DFT results

GeBiSbTe4 in I-4m2; LDA; unit cell volume: 441.1 Å³; number of formula units Z: 2
arsenopyrite-type RuSbS; r²SCAN+rVV10; unit cell volume: 219.8 Å³; number of atoms in the cell: 12
RuSi2 in Fm-3m; SevenNet-l3i5 (machine-learned potential); cell volume V: 184.0 Å³; number of formula units Z: 4
YScBN3 in P3m1; PET-OMat-S (machine-learned potential); unit cell volume (6 atoms): 62.99 Å³; volume per atom: 10.50 Å³
LiMnRuO4 in P3121; r²SCAN+U; volume of the unit cell: 443.9 Å³; number of atoms in the cell: 42
NaSO4 in P-1; r²SCAN; unit cell volume: 153.0 Å³; number of formula units Z: 2; volume per atom: 12.75 Å³
WSSe in Cm; PET-MAD-S 1.6+D3(BJ) (machine-learned potential); cell volume V: 465.0 Å³; number of formula units Z: 8
Hf2SnS3Se3 in P3m1; vdW-DF3-opt2; cell volume V (Z = 1): 213.7 Å³